r2SCAN meta-GGA run on hexagonal rubidium zinc fluoride, at 300 K finished: frequency below which heat is carried (50%) = 46 cm-1, frequency below which heat is carried (90%) = 146 cm-1
r2SCAN meta-GGA run on Gd2W4O15 in #14, at 300 K finished: frequency below which heat is carried (50%) = 28 cm-1
r2SCAN meta-GGA run on SrYAgSe2S in Cmcm, at 600 K finished: frequency below which heat is carried (50%) = 40 cm-1, frequency below which heat is carried (90%) = 134 cm-1
r2SCAN meta-GGA run on Ge7Si9 in #6, at 600 K finished: frequency below which heat is carried (50%) = 52 cm-1, frequency below which heat is carried (90%) = 118 cm-1